| Formula | Symmetry | Method | Result |
|---|---|---|---|
| rhombohedral V$_4$C$_3$ | R$\bar{3}$m, No. 166 | r²SCAN+SOC | unit cell volume (hexagonal axes, Z = 3) 204.0 Å³; volume per atom 9.714 Å³ |
| cubic MgSc | Pm$\bar{3}$m, No. 221 | r2SCAN | unit-cell volume (Z = 1) 46.55 Å³ |
| rock-salt indium monoantimonide | Fm$\bar{3}$m, No. 225 | PBEsol | volume of the unit cell 220.1 Å³; number of formula units Z 4 |
| L12 FePd$_3$ | - | r2SCAN | unit-cell volume (4 atoms) 57.56 Å³ |
| PbGeSi4N8 | R3m | PBE | unit cell volume (hexagonal axes, 42 atoms) 416.6 Å³ |
| monoclinic CoRhSb$_4$ | Pc, No. 7 | PBEsol | unit-cell volume (Z = 2) 247.6 Å³ |
| rhombohedral KNi$_4$Sb$_2$ | R$\bar{3}$m, No. 166 | r²SCAN+rVV10 | volume of the unit cell (hexagonal axes, 21 atoms) 392.9 Å³ |
| theta-Fe$_4$Al$_{13}$ | - | PBE | volume of the conventional unit cell 1468 Å³; number of atoms in the cell 102 |